{"formula": "La15CuO24", "sg": "C2", "xc": "HSEsol", "unit cell volume [Å³]": 1419, "number of formula units Z": 2}
{"formula": "Hf2CuGaGe2", "sg": "#71", "xc": "DFT (r2SCAN)", "unit cell volume (Z = 2) [Å³]": 199.7}
{"formula": "RbTl3I4", "sg": "Cmmm", "xc": "r2SCAN+rVV10", "unit cell volume (16 atoms) [Å³]": 698.4, "volume per atom [Å³]": 43.65}
{"formula": "NH5FeP3O10", "sg": "#15", "xc": "r2SCAN+U", "unit cell volume (80 atoms) [Å³]": 888.0}
{"formula": "Ga2PSb", "sg": "#8", "xc": "PET-OMAD-S (machine-learned potential)", "unit cell volume (16 atoms) [Å³]": 384.0}
{"formula": "V5Si3", "sg": "I4/mcm", "xc": "r2SCAN-L", "unit cell volume (32 atoms) [Å³]": 412.2, "volume per atom [Å³]": 12.88}
{"formula": "Sc3AsTe", "sg": "P21/m", "xc": "r2SCAN+SOC", "volume of the unit cell [Å³]": 226.6, "number of formula units Z": 2}
{"formula": "Y2NiPdAs2", "sg": "#26", "xc": "PET-OMAD-S (machine-learned potential)", "unit cell volume (Z = 2) [Å³]": 224.4}
{"formula": "TiPd2Zn", "sg": "#139", "xc": "hybrid DFT (HSE06)", "conventional cell volume (Z = 2) [Å³]": 116.6}
{"formula": "MgMn6Al2GaAs3", "sg": "#187", "xc": "DFT (PBE)", "conventional cell volume [Å³]": 187.7, "number of atoms in the cell": 13}
{"formula": "LiGaAlO2N", "sg": "#36", "xc": "hybrid DFT (HSE06)", "cell volume V (Z = 4) [Å³]": 252.7}
{"formula": "Al4AsSb3", "sg": "#25", "xc": "DFT-LDA", "unit cell volume [Å³]": 214.3, "number of atoms in the cell": 8, "volume per atom [Å³]": 26.78}
{"formula": "Au2CuSn", "sg": "#123", "xc": "PET-OMat-S (machine-learned potential)", "unit cell volume [Å³]": 72.13, "number of formula units Z": 1}
{"formula": "LiMn2O3", "sg": "C2/c", "xc": "MACE-MPA-0 (machine-learned potential)", "remark": "not the ground state", "conventional cell volume [Å³]": 502.7, "number of formula units Z": 8, "volume per atom [Å³]": 10.47}
{"formula": "C6H3F3", "sg": "#15", "xc": "r2SCAN+D3(BJ)", "volume of the conventional unit cell [Å³]": 515.6, "number of atoms in the cell": 48}
{"formula": "Sc2HfTiRu2Co2", "sg": "#99", "xc": "DFT (r2SCAN)", "cell volume V [Å³]": 124.5, "number of formula units Z": 1}
{"formula": "YIn2AlAs4", "sg": "#139", "xc": "DFT (PBEsol)", "cell volume V (Z = 2) [Å³]": 354.0}
{"formula": "Au5Cu", "sg": "P-62m", "xc": "r2SCAN+SOC", "conventional cell volume (Z = 1) [Å³]": 99.18}
{"formula": "RbSc2Cl7", "sg": "#65", "xc": "DFT (r2SCAN)", "unit cell volume [Å³]": 528.8, "number of formula units Z": 2}
{"formula": "Zr4Pt3NiGe4", "sg": "#160", "xc": "r2SCAN+rVV10", "cell volume (hexagonal axes, Z = 3) [Å³]": 674.7}
{"formula": "In4Ni4BiSb3", "sg": "P-43m", "xc": "PET-OMat-S (machine-learned potential)", "unit cell volume (12 atoms) [Å³]": 252.3, "volume per atom [Å³]": 21.02}
{"formula": "Ni4MnGe3", "sg": "I4/mmm", "xc": "SevenNet-0 (machine-learned potential)", "cell volume V (16 atoms) [Å³]": 197.8, "volume per atom [Å³]": 12.37}
{"formula": "LaY3", "sg": "#221", "xc": "DFT (PBEsol)", "cell volume [Å³]": 127.5, "number of formula units Z": 1}
{"formula": "KBiO2", "sg": "#15", "xc": "DFT (r2SCAN)", "unit cell volume (Z = 4) [Å³]": 305.6}
{"formula": "Rb2ZnPd2O6", "sg": "#12", "xc": "DFT (r2SCAN)", "unit cell volume [Å³]": 318.1, "number of formula units Z": 2}
{"formula": "Pd5ZnSe", "sg": "#123", "xc": "DFT (r2SCAN)", "volume of the conventional unit cell [Å³]": 109.5, "number of formula units Z": 1}
{"formula": "Pd2Cu3", "sg": "#123", "xc": "DFT-LDA", "conventional cell volume (10 atoms) [Å³]": 123.0}
{"formula": "Li3VS4", "sg": "#215", "xc": "r2SCAN+rVV10", "volume of the unit cell [Å³]": 202.3, "number of atoms in the cell": 8}
{"formula": "Al2CS", "sg": "#164", "xc": "hybrid DFT (HSE06)", "unit-cell volume [Å³]": 133.0, "number of formula units Z": 2}
{"formula": "rocksalt silver bromide", "xc": "hybrid DFT (HSE06)", "cell volume (8 atoms) [Å³]": 198.2}
{"formula": "W3MoS7Se", "sg": "#156", "xc": "GFN1-xTB (tight binding)", "remark": "doubtful: it relaxed to a cell whose proportions differ from the given one's by over 8%", "cell volume [Å³]": 207.7, "number of formula units Z": 1}
{"formula": "BiSbSe3", "sg": "#11", "xc": "PET-OMAD-S+D3(BJ) (machine-learned potential)", "unit cell volume [Å³]": 257.3, "number of atoms in the cell": 10}